First-principles data

According to r2SCAN shifted to the HSE06 gap, Y6CmO12 (R-3) has a computed E_onset − Eg of 0.11 eV, a direct absorption edge (α = 10 μm⁻¹) of 2.56 eV, a direct optical absorption coefficient α at λ = 589 nm of 2.0 per μm and an ideal solar cell efficiency η (thickness L = 0.5 μm, direct absorption) of 22.0 %. According to r2SCAN+U shifted to the HSE06 gap, tetragonal rutile vanadium dioxide has a computed E_onset − Eg of 0.24 eV, a direct absorption edge (α = 10 μm⁻¹) of 2.49 eV, a direct optical absorption coefficient α at λ = 589 nm of 0.00 per μm and an ideal solar cell efficiency η (thickness L = 0.5 μm, direct absorption) of 16.7 %. At the r2SCAN+rVV10 shifted to the HSE06 gap level, Na2AcPuTe4 (No. 10) shows a computed E_onset − Eg of 0.32 eV, a direct absorption edge (α = 10 μm⁻¹) of 2.93 eV, a direct optical absorption coefficient α at λ = 589 nm of 1.3 per μm and an ideal solar cell efficiency η (thickness L = 0.5 μm, direct absorption) of 17.8 %. At the r2SCAN shifted to the HSE06 gap level, AgTeF5 (No. 15) shows a computed E_onset − Eg of 0.00 eV, a direct absorption edge (α = 10 μm⁻¹) of 2.51 eV, a direct optical absorption coefficient α at λ = 589 nm of 0.00 per μm and an ideal solar cell efficiency η (thickness L = 0.5 μm, direct absorption) of 14.2 %. At the r2SCAN+rVV10 shifted to the HSE06 gap level, Ca3DyBi3 (No. 9) (remark: 4f levels left out) shows a computed E_onset − Eg of 0.32 eV, a direct absorption edge (α = 10 μm⁻¹) of 1.50 eV, a direct optical absorption coefficient α at λ = 589 nm of 35 per μm and an ideal solar cell efficiency η (thickness L = 0.5 μm, direct absorption) of 20.6 %. At the r2SCAN shifted to the HSE06 gap level, Na2Tl3PuO6 (No. 12) shows a computed E_onset − Eg of 0.46 eV, a direct absorption edge (α = 10 μm⁻¹) of 2.76 eV, a direct optical absorption coefficient α at λ = 589 nm of 0.099 per μm and an ideal solar cell efficiency η (thickness L = 0.5 μm, direct absorption) of 12.9 %. According to r2SCAN shifted to the HSE06 gap + SOC, Sr6Bi2AsN (No. 14) has a computed E_onset − Eg of 0.00 eV, a direct absorption edge (α = 10 μm⁻¹) of 1.91 eV, a direct optical absorption coefficient α at λ = 589 nm of 16 per μm and an ideal solar cell efficiency η (thickness L = 0.5 μm, direct absorption) of 23.8 %. According to r2SCAN shifted to the HSE06 gap, Ca3P4 (Fdd2) has a computed E_onset − Eg of 0.30 eV, a direct absorption edge (α = 10 μm⁻¹) of 2.02 eV, a direct optical absorption coefficient α at λ = 589 nm of 21 per μm and an ideal solar cell efficiency η (thickness L = 0.5 μm, direct absorption) of 22.0 %. At the r2SCAN+U shifted to the HSE06 gap level, Co2OF3 (C2/m) shows a computed E_onset − Eg of 0.27 eV, a direct absorption edge (α = 10 μm⁻¹) of 2.45 eV, a direct optical absorption coefficient α at λ = 589 nm of 0.00 per μm and an ideal solar cell efficiency η (thickness L = 0.5 μm, direct absorption) of 16.4 %. According to r2SCAN+U shifted to the HSE06 gap, TiV15O24 (No. 1) has a computed E_onset − Eg of 0.42 eV, a direct optical absorption coefficient α at λ = 589 nm of 21 per μm and an ideal solar cell efficiency η (thickness L = 0.5 μm, direct absorption) of 18.4 %. At the r2SCAN+U shifted to the HSE06 gap level, AlCrNbO6 (No. 102) shows a computed E_onset − Eg of 0.02 eV, a direct absorption edge (α = 10 μm⁻¹) of 2.12 eV, a direct optical absorption coefficient α at λ = 589 nm of 9.1 per μm and an ideal solar cell efficiency η (thickness L = 0.5 μm, direct absorption) of 28.9 %. According to r2SCAN+U shifted to the HSE06 gap, NaMnPdO4 (No. 74) has a computed E_onset − Eg of 0.46 eV, a direct absorption edge (α = 10 μm⁻¹) of 2.85 eV, a direct optical absorption coefficient α at λ = 589 nm of 0.00 per μm and an ideal solar cell efficiency η (thickness L = 0.5 μm, direct absorption) of 10.1 %. At the r2SCAN+rVV10 shifted to the HSE06 gap level, Tl2ZrI4Cl2 (C2/m) shows a computed E_onset − Eg of 0.33 eV, a direct absorption edge (α = 10 μm⁻¹) of 3.07 eV, a direct optical absorption coefficient α at λ = 589 nm of 0.00 per μm and an ideal solar cell efficiency η (thickness L = 0.5 μm, direct absorption) of 7.0 %. At the r2SCAN shifted to the HSE06 gap level, Tl2Ba3UO9 (No. 164) shows a computed E_onset − Eg of 0.46 eV, a direct absorption edge (α = 10 μm⁻¹) of 3.56 eV, a direct optical absorption coefficient α at λ = 589 nm of 0.00 per μm and an ideal solar cell efficiency η (thickness L = 0.5 μm, direct absorption) of 6.4 %. At the r2SCAN+rVV10 shifted to the HSE06 gap level, C12H11N5O2S (No. 7) shows a computed E_onset − Eg of 0.09 eV, a direct absorption edge (α = 10 μm⁻¹) of 2.77 eV, a direct optical absorption coefficient α at λ = 589 nm of 0.00 per μm and an ideal solar cell efficiency η (thickness L = 0.5 μm, direct absorption) of 9.7 %. At the r2SCAN+rVV10 shifted to the HSE06 gap level, Ba2HoInSe5 (Cmc21) (remark: 4f levels left out) shows a computed E_onset − Eg of 0.13 eV, a direct absorption edge (α = 10 μm⁻¹) of 3.45 eV, a direct optical absorption coefficient α at λ = 589 nm of 0.41 per μm and an ideal solar cell efficiency η (thickness L = 0.5 μm, direct absorption) of 17.9 %. At the r2SCAN+rVV10 shifted to the HSE06 gap level, C12H10O2S2 (P21/c) shows a computed E_onset − Eg of 0.20 eV, a direct absorption edge (α = 10 μm⁻¹) of 3.22 eV, a direct optical absorption coefficient α at λ = 589 nm of 0.00 per μm and an ideal solar cell efficiency η (thickness L = 0.5 μm, direct absorption) of 5.9 %. According to r2SCAN+rVV10 shifted to the HSE06 gap, Ca5Al2Sb6 (No. 55) has a computed E_onset − Eg of 0.44 eV, a direct absorption edge (α = 10 μm⁻¹) of 1.97 eV, a direct optical absorption coefficient α at λ = 589 nm of 12 per μm and an ideal solar cell efficiency η (thickness L = 0.5 μm, direct absorption) of 16.1 %. According to r2SCAN+U shifted to the HSE06 gap, TlNiMo2O8 (No. 164) has a computed E_onset − Eg of 0.31 eV, a direct absorption edge (α = 10 μm⁻¹) of 1.16 eV, a direct optical absorption coefficient α at λ = 589 nm of 2.7 per μm and an ideal solar cell efficiency η (thickness L = 0.5 μm, direct absorption) of 10.2 %. According to r2SCAN shifted to the HSE06 gap, Na2Al2ZrS6 (C2/m) has a computed E_onset − Eg of 0.36 eV, a direct absorption edge (α = 10 μm⁻¹) of 3.23 eV, a direct optical absorption coefficient α at λ = 589 nm of 0.00 per μm and an ideal solar cell efficiency η (thickness L = 0.5 μm, direct absorption) of 6.1 %. According to r2SCAN+rVV10 shifted to the HSE06 gap, Ba2ZnHfSe5 (No. 36) has a computed E_onset − Eg of 0.43 eV, a direct absorption edge (α = 10 μm⁻¹) of 3.18 eV, a direct optical absorption coefficient α at λ = 589 nm of 1.1 per μm and an ideal solar cell efficiency η (thickness L = 0.5 μm, direct absorption) of 18.6 %. According to r2SCAN+U shifted to the HSE06 gap, Mn3SnO8 (No. 3) has a computed E_onset − Eg of 0.20 eV, a direct absorption edge (α = 10 μm⁻¹) of 2.98 eV, a direct optical absorption coefficient α at λ = 589 nm of 0.00 per μm and an ideal solar cell efficiency η (thickness L = 0.5 μm, direct absorption) of 12.5 %. At the r2SCAN shifted to the HSE06 gap + SOC level, ScIn2NpO8 (Cmmm) shows a computed E_onset − Eg of 0.14 eV, a direct absorption edge (α = 10 μm⁻¹) of 3.50 eV, a direct optical absorption coefficient α at λ = 589 nm of 0.00 per μm and an ideal solar cell efficiency η (thickness L = 0.5 μm, direct absorption) of 16.5 %. At the r2SCAN+rVV10 shifted to the HSE06 gap level, K2La2USe6 (C2/m) shows a computed E_onset − Eg of 0.89 eV, a direct absorption edge (α = 10 μm⁻¹) of 3.87 eV, a direct optical absorption coefficient α at λ = 589 nm of 0.00 per μm and an ideal solar cell efficiency η (thickness L = 0.5 μm, direct absorption) of 3.3 %. According to r2SCAN shifted to the HSE06 gap, CsPdCr2O8 (No. 147) has a computed E_onset − Eg of 0.08 eV, a direct absorption edge (α = 10 μm⁻¹) of 2.11 eV and an ideal solar cell efficiency η (thickness L = 0.5 μm, direct absorption) of 22.1 %. According to r2SCAN shifted to the HSE06 gap + SOC, CaBi2S4 (Cmcm) has a computed E_onset − Eg of 0.15 eV, a direct absorption edge (α = 10 μm⁻¹) of 1.78 eV, a direct optical absorption coefficient α at λ = 589 nm of 20 per μm and an ideal solar cell efficiency η (thickness L = 0.5 μm, direct absorption) of 23.7 %. At the r2SCAN shifted to the HSE06 gap level, Li3NdTm2Se6 (C2/m) (remark: 4f levels left out) shows a computed E_onset − Eg of 1.10 eV, a direct absorption edge (α = 10 μm⁻¹) of 3.54 eV, a direct optical absorption coefficient α at λ = 589 nm of 0.00 per μm and an ideal solar cell efficiency η (thickness L = 0.5 μm, direct absorption) of 1.4 %. According to r2SCAN+rVV10 shifted to the HSE06 gap, CuC10N4H4S4Cl2 (No. 2) has a computed E_onset − Eg of 0.04 eV, a direct absorption edge (α = 10 μm⁻¹) of 2.79 eV, a direct optical absorption coefficient α at λ = 589 nm of 0.00 per μm and an ideal solar cell efficiency η (thickness L = 0.5 μm, direct absorption) of 16.6 %. At the r2SCAN+rVV10 shifted to the HSE06 gap level, Tl3Sm2ErSe6 (No. 12) (remark: 4f levels left out) shows a computed E_onset − Eg of 1.05 eV, a direct absorption edge (α = 10 μm⁻¹) of 3.42 eV, a direct optical absorption coefficient α at λ = 589 nm of 0.00 per μm and an ideal solar cell efficiency η (thickness L = 0.5 μm, direct absorption) of 4.8 %. According to r2SCAN+rVV10 shifted to the HSE06 gap, K3Ac2NpS6 (C2/m) has a computed E_onset − Eg of 0.06 eV, a direct absorption edge (α = 10 μm⁻¹) of 4.32 eV, a direct optical absorption coefficient α at λ = 589 nm of 0.00 per μm and an ideal solar cell efficiency η (thickness L = 0.5 μm, direct absorption) of 14.7 %. According to r2SCAN shifted to the HSE06 gap, Sr7NbSi2N9 (No. 11) has a computed E_onset − Eg of 0.03 eV, a direct absorption edge (α = 10 μm⁻¹) of 3.54 eV, a direct optical absorption coefficient α at λ = 589 nm of 0.00 per μm and an ideal solar cell efficiency η (thickness L = 0.5 μm, direct absorption) of 7.9 %. At the r2SCAN+U shifted to the HSE06 gap level, RaLuFe4O7 (No. 1) shows a computed E_onset − Eg of 0.08 eV, a direct optical absorption coefficient α at λ = 589 nm of 0.00 per μm and an ideal solar cell efficiency η (thickness L = 0.5 μm, direct absorption) of 15.6 %.